Calculated properties

Q: What does r2SCAN+rVV10 give for C18H30Br2N6O8 in P-1?
A: The mean electron effective mass is 3.10 m_e.

Task: estimate the r2SCAN+rVV10 result for Rb2PbPuS4 in P2/m.
Answer: mean electron effective mass 8.80 m_e

Task: estimate the DFT (r2SCAN) result for Mg2CdZnO4 in I-42m.
Answer: mean electron effective mass 0.29 m_e

Task: estimate the r2SCAN+rVV10 result for KHgCl3 in C2/m.
Answer: mean electron effective mass 0.56 m_e

Q: What does DFT (r2SCAN) give for Ba3Sc2O5S in P4/mmm?
A: The mean electron effective mass is 0.65 m_e.

Q: What does DFT (r2SCAN) give for Bi3SbO2Te4 in Cm?
A: The mean electron effective mass is 0.21 m_e.

Task: estimate the r2SCAN+rVV10 result for Ba2HTeF in I-4m2.
Answer: mean electron effective mass 0.66 m_e

Q: What does DFT (r2SCAN) give for LaCuHf2N4 in Cmcm?
A: The mean electron effective mass is 0.85 m_e.

Task: estimate the DFT (r2SCAN) result for LiSrAsS3 in P2_1/c.
Answer: mean electron effective mass 0.47 m_e

Q: What does MGGAC give for PbAg2SnS4 in I222 (remark: doubtful)?
A: The mean electron effective mass is 0.44 m_e.

Q: What does DFT (r2SCAN) give for Li4Y3SbS8 in R-3m?
A: The mean electron effective mass is 0.63 m_e.

Task: estimate the TASK result for LiScZr2O6 in R3.
Answer: mean electron effective mass 2.60 m_e

Q: What does r2SCAN+rVV10 give for GaHTe in Cm?
A: The mean electron effective mass is 0.42 m_e.

Q: What does DFT (PBEsol) give for NaNCO in R3m?
A: The mean electron effective mass is 0.65 m_e.

Q: What does r2SCAN+rVV10 give for K3SrCd2Cl9 in P-3m1?
A: The mean electron effective mass is 0.40 m_e.

Task: estimate the r2SCAN+U result for Ra2CeUO6 in Fm-3m.
Answer: mean electron effective mass 3.40 m_e